DFT results

DSH predicts that As2 Ba1 Ca2 O1 Sr1 [I4mm, #107] has a calculated smallest direct gap of 1.618 eV.
HSE06+D3(BJ) gives Cd1 Te1 [Pnma, #62] a calculated smallest direct gap of 1.766 eV. Experimentally, Cd1 Te1 (β, F-43m) has a band gap of 1.44 eV (300 K).
PBEsol+D3(BJ)-ATM gives AuAgCl6 [R-3] (-1% biaxial strain in the (0001) plane) a calculated smallest direct gap of 0.281 eV.
optB86b-vdW gives O3 Ti1 Zn1 [Cmc2₁, #36] a calculated smallest direct gap of 2.430 eV. As measured, O3 Ti1 Zn1 (R-3) has a band gap of 3.06 eV.